First-principles data

BaB2GeO6 (R-3) / DFT-r2SCAN / lowest Γ-point phonon frequency excluding acoustic modes (imaginary reported as negative): 105.5 1/cm / Tr(κL)/3 at 300 K: 6.485 W/m·K / in-plane (⊥ c) lattice thermal conductivity at 300 K: 8.074 W/m·K / c-axis lattice thermal conductivity at 300 K: 3.308 W/m·K / lattice thermal conductivity (κxx + κyy + κzz)/3 at 300 K with one isotope per element: 6.569 W/m·K
Ba2HgS3 (Pnma), at 300 K / r²SCAN+rVV10 / phonon thermal conductivity: 1.4 W/m·K / isotope-pure lattice thermal conductivity (LTC): 1.4 W/m·K / κL at 100 nm grain size: 0.97 W/m·K / lattice thermal diffusivity (D_lat): 0.95 mm²/s / constant-volume volumetric heat capacity ρc_v: 1.42 MJ/(m³ K) / anharmonic linewidth/frequency (heat-capacity-weighted, %): 3.7
RbNaMnBr4 (P2_1/m) / r²SCAN+U+rVV10 / electric field gradient Vzz at Rb: -2.62 ×10²¹ V/m² / asymmetry parameter of the electric field gradient at Rb: 0.06 / abs(CQ) for Rb: 8.46 MHz / highest-frequency Rb NQR line: 4.23 MHz / electric field gradient Vzz at Na: -0.58 ×10²¹ V/m² / asymmetry parameter of the electric field gradient at Na: 0.11
Cu2MgSiTe3Se (Cm) / DFT-HSE06 / calculated smallest direct gap: 1.64 eV / calculated band gap including spin-orbit coupling: 1.43 eV